Calculated properties

At the r²SCAN level, Rb3RuO3 in Cmcm, No. 63 shows a VB1–VB2 splitting in the spin channel of the VBM of 0.31 eV. According to r2SCAN+U+rVV10, CdI2-type MnI2 has a VB1–VB2 splitting in the spin channel of the VBM of 0.00 eV. According to r2SCAN+U+rVV10, BaCrCl4 in C2/m has a VB1–VB2 splitting in the spin channel of the VBM of 0.06 eV. At the r2SCAN+U level, MgMn4Ta4Nb4O24 in P1, No. 1 shows a VB1–VB2 splitting in the spin channel of the VBM of 0.10 eV. At the r2SCAN+U level, Gd2MgCoO6 in R-3, No. 148 shows a VB1–VB2 splitting in the spin channel of the VBM of 0.21 eV. At the r2SCAN+U level, Ba2MnTeO6 in Fm-3m, No. 225 shows a VB1–VB2 splitting in the spin channel of the VBM of 0.85 eV. At the r2SCAN+rVV10 level, KNaTcBr6 in P-31c, No. 163 shows a VB1–VB2 splitting in the spin channel of the VBM of 0.00 eV. According to r²SCAN, FeTh2Se5 in C2/c has a VB1–VB2 splitting in the spin channel of the VBM of 0.06 eV. At the r2SCAN+U+rVV10 level, KCuCoBr5 in C2/c, No. 15 shows a VB1–VB2 splitting in the spin channel of the VBM of 0.00 eV.